Calculated properties

Task: estimate the rev-vdW-DF2 result for MgYCu$_{2}$Ga$_{2}$ [P$\bar{3}$m1, No. 164] (in the unit cell of MgYIr$_{2}$Ga$_{2}$).
Answer: density of states within about 0.2 eV of the Fermi level 0.481 states/eV per atom

Q: What does r²SCAN+rVV10 give for HgVSeS [R3m, No. 160]?
A: The states at Fermi level with spin-orbit coupling is 0.35 per eV per atom.

Q: What does r2SCAN meta-GGA give for Zr2TiPd4Sb4 [I-42m]?
A: The distance to the next valence band is 0.31 eV.

Q: What does r2SCAN meta-GGA give for BaCaAgAuBi$_{2}$ [C2/m, No. 12]?
A: The density of states within about 0.4 eV of the Fermi level is 0.076 states/eV per atom.

Task: estimate the PET-OMAD-S (machine-learned potential) result for an Au$_{\mathrm{Ag}}$ center (site 2 of 4) in AgAl [Fmm2, No. 42] (1 out of 12).
Answer: substitution energy -0.60 eV

Task: estimate the r²SCAN+rVV10 result for RbCu$_{2}$SnCl$_{8}$ [P$\bar{1}$, No. 2].
Answer: energy above hull 35 meV/atom, cohesive energy 3.13 eV/atom, density 3.24 g/cm³ and formation energy with spin-orbit coupling -1.211 eV/atom

Q: What does r²SCAN+SOC give for Zr$_{4}$IrCu [P4/mmm, No. 123]?
A: The energy of formation is -0.38 eV per atom.

Q: What does AM05 give for La$_{2}$O$_{2}$(SO$_{4}$) (lanthanum oxysulphate) [C2/c, No. 15]?
A: The longitudinal speed of sound is 5.33 km/s, the transverse speed of sound is 2.65 km/s and the Debye temperature is 369 K.
As measured, La2O2(SO4) (C2/c) has a Debye temperature of 360 K (powder, calorimetric, common value for Y, La and Eu compounds, +/-50 K, heat-pulse calorimetry).

Task: estimate the r²SCAN+U result for MnSc2CrO6 [P21/c] (at 600 K).
Answer: cubic forces at classical thermal displacements percent of harmonic 20, four phonon percent of heat carrying phonons scattering 13 and tunnelling percent of conductivity 25

Q: What does r²SCAN+rVV10 give for Cs$_{2}$SbBr$_{6}$Cl [Fm$\bar{3}$m, No. 225]?
A: The mean electron mass is 0.24 electron masses.

Q: What does HSE06+SOC give for electron carriers in Ag$_{2}$CdGeO$_{4}$ [I$\bar{4}$, No. 82]?
A: The Seebeck coefficient at 900 K (doping 1e+18 per cm³) is -441 μV/K, the Seebeck coefficient at 900 K (doping 1e+19 per cm³) is -278 μV/K and the Seebeck coefficient at 900 K (doping 1e+20 per cm³) is -112 μV/K.

Task: estimate the r2SCAN meta-GGA result for Y$_{6}$Ir$_{2}$Ga [Immm, No. 71].
Answer: states at the Fermi level per eV per atom of its element (Y 4d) 0.72, states at the Fermi level per eV per atom of its element (Ir 5d) 0.16, states at the Fermi level per eV per atom of its element (Ga 4s) 0.025 and states at the Fermi level per eV per atom of its element (Ga 4p) 0.32

Task: estimate the r2SCAN meta-GGA result for UPdPt6 [P4/mmm].
Answer: resistivity times mean free path along worst axis 15.4 ×10⁻¹⁶ Ω m²

Task: estimate the r²SCAN with HSE06 band edges result for Eu on Sr's site in BaSr2MgSi2O8 [P-3m1] (remark: Its formation energy is below zero at every Fermi level, so either the crystal takes up this defect in bulk, or a competing phase that would limit it isn't listed).
Answer: zero phonon line (electron capture at charge +1) 3.99 eV, mean phonon energy (electron capture at charge +1) 67 meV and emission peak if radiative (electron capture at charge +1) 3.03 eV

Q: What does r2SCAN meta-GGA give for Ti$_{2}$Ge [P$\bar{6}$2m, No. 189]?
A: The shear modulus is 80 GPa and the Young's modulus is 203 GPa.

Q: What does r²SCAN+SOC give for p-type conduction in Yb$_{4}$Mg$_{3}$H$_{14}$ [P$\bar{6}$2m, No. 189] (remark: The undoped crystal's own electrons and holes change the coefficient by 10 μV/K or more up to 10¹⁹ per cm³ at 300 K, up to 10²¹ at 600 K and up to 10²¹ at 900 K, and the second set's often at heavier doping and lower temperature too. Those values, of which some even have their sign reversed, hang on the gap, and on giving electrons and holes the same relaxation time. r2SCAN usually makes a gap too narrow. HSE06 gives these bands a gap of 1.83 eV; The holes are so heavy that they may hop rather than move in bands, which the calculation assumes)?
A: The Seebeck coefficient at 300 K (doping 1e+18 per cm³) is -688 μV/K, the Seebeck coefficient at 300 K (doping 1e+19 per cm³) is 195 μV/K, the Seebeck coefficient at 300 K (doping 1e+20 per cm³) is 503 μV/K and the Seebeck coefficient at 300 K (doping 1e+21 per cm³) is 312 μV/K.

Q: What does HSE06 hybrid DFT give for MnRh$_{2}$Al$_{3}$ [P4/mmm, No. 123] ((110) plane strained biaxially by +2%)?
A: The lowest optical phonon at the zone centre (negative if imaginary) is 97.14 cm⁻¹.

Q: What does r2SCAN meta-GGA give for the (10$\bar{1}$1) face of Sr$_{3}$EuRhO$_{6}$ [R$\bar{3}$c, No. 167] (outermost layer Sr, subsurface O, from the bulk band edges)?
A: The surface electron affinity is 2.74 eV.

Task: estimate the r2SCAN meta-GGA result for Hf$_{2}$ON$_{2}$ [I4/mmm, No. 139].
Answer: bulk over shear modulus 3.69, longitudinal sound speed 5.44 km/s, transverse sound speed 2.43 km/s, mean sound speed 2.74 km/s, Debye temperature 316 K and minimum lattice thermal conductivity 0.86 W/(m K)

Task: estimate the PBEsol+DMFT result for VWAl [P3m1].
Answer: largest lasting moment of a d shell in the paramagnet 0.161 μB, largest instantaneous moment of a d shell 1.814 μB and mass enhancement of the quasiparticles 1.184

Q: What does r²SCAN+U give for FrMoF$_{6}$ [Immm, No. 71]?
A: The distance to the valence top of the other spin is 2.99 eV.

Task: estimate the GGA-PBEsol result for BaSr3Co2Pd2N2 [Fmmm] (+1% biaxial strain in the (010) plane, other dimensions held) (remark: without LO-TO splitting).
Answer: top optical phonon 816 cm⁻¹

Q: What does r2SCAN meta-GGA give for ThP$_{7}$ (thorium heptaphosphide) [P2$_{1}$2$_{1}$2$_{1}$, No. 19]?
A: The mean Bader charge (Th) is 2.10 e and the mean Bader charge (P) is -0.30 e.

Q: What does r2SCAN meta-GGA give for CaV$_{2}$O$_{6}$ (calcium metavanadate) [C2/c, No. 15]?
A: The bulk over shear modulus is 2.03, the longitudinal sound speed is 4.80 km/s, the transverse sound speed is 2.62 km/s, the mean sound speed is 2.92 km/s, the Debye temperature is 345 K and the minimum lattice thermal conductivity is 0.88 W/(m K).